DFT results

- Er2Si2O7 [C2/m], at 300 K: r2SCAN meta-GGA lattice thermal conductivity along the a axis within a single 100 nm grain 6.7 W m⁻¹ K⁻¹, single-grain lattice thermal conductivity κ_l (b axis, 100 nm grain) 3.5 W m⁻¹ K⁻¹, intragrain lattice thermal conductivity along c for a grain size of 100 nm 4.9 W m⁻¹ K⁻¹
- RuLi4H6 [R-3c], at 300 K: r2SCAN meta-GGA lattice thermal conductivity along the a axis within a single 100 nm grain 2.7 W m⁻¹ K⁻¹, single-grain lattice thermal conductivity κ_l (b axis, 100 nm grain) 2.7 W m⁻¹ K⁻¹, intragrain lattice thermal conductivity along c for a grain size of 100 nm 3.6 W m⁻¹ K⁻¹
- ZnGeO3 [C2/c], at 300 K: r2SCAN meta-GGA lattice thermal conductivity along the a axis within a single 100 nm grain 2.6 W m⁻¹ K⁻¹, single-grain lattice thermal conductivity κ_l (b axis, 100 nm grain) 2.2 W m⁻¹ K⁻¹, intragrain lattice thermal conductivity along c for a grain size of 100 nm 3.9 W m⁻¹ K⁻¹
- Ba2NiB2O6 [C2/m], at 600 K: r²SCAN+U lattice thermal conductivity along the a axis within a single 100 nm grain 1.7 W m⁻¹ K⁻¹, single-grain lattice thermal conductivity κ_l (b axis, 100 nm grain) 1.6 W m⁻¹ K⁻¹, intragrain lattice thermal conductivity along c for a grain size of 100 nm 1.1 W m⁻¹ K⁻¹
- CoK2S2 [Ibam], at 300 K: r²SCAN+rVV10 lattice thermal conductivity along the a axis within a single 100 nm grain 1.4 W m⁻¹ K⁻¹, single-grain lattice thermal conductivity κ_l (b axis, 100 nm grain) 1.0 W m⁻¹ K⁻¹, intragrain lattice thermal conductivity along c for a grain size of 100 nm 2.3 W m⁻¹ K⁻¹
- CoMgF4 [I41md], at 300 K: r²SCAN+U lattice thermal conductivity along the a axis within a single 100 nm grain 7.0 W m⁻¹ K⁻¹, single-grain lattice thermal conductivity κ_l (b axis, 100 nm grain) 7.0 W m⁻¹ K⁻¹, intragrain lattice thermal conductivity along c for a grain size of 100 nm 9.4 W m⁻¹ K⁻¹
- ZnNa2SiO4 [Pc], at 300 K: r2SCAN meta-GGA lattice thermal conductivity along the a axis within a single 100 nm grain 3.4 W m⁻¹ K⁻¹, single-grain lattice thermal conductivity κ_l (b axis, 100 nm grain) 2.6 W m⁻¹ K⁻¹, intragrain lattice thermal conductivity along c for a grain size of 100 nm 3.8 W m⁻¹ K⁻¹
- Ga4CdP4S [R3m], at 300 K: r2SCAN meta-GGA lattice thermal conductivity along the a axis within a single 100 nm grain 13 W m⁻¹ K⁻¹, single-grain lattice thermal conductivity κ_l (b axis, 100 nm grain) 13 W m⁻¹ K⁻¹, intragrain lattice thermal conductivity along c for a grain size of 100 nm 2.9 W m⁻¹ K⁻¹